Computed values

## rhombohedral Y8P3OS4 in R-3m
r2SCAN meta-GGA results
real part of the relative permittivity at 633 nm: -2.0
Im(ε) at 633 nm: 1.9

## MgAg6Ga5 in C2/m
r2SCAN meta-GGA results
real part of the relative permittivity at 633 nm: -26
Im(ε) at 633 nm: 19

## Y2RuGa6 in P-3m1
r2SCAN meta-GGA results
real part of the relative permittivity at 633 nm: 2.0
Im(ε) at 633 nm: 22

## orthorhombic ZnNiSc in Cmcm
r2SCAN meta-GGA results
real part of the relative permittivity at 633 nm: -3.2
Im(ε) at 633 nm: 14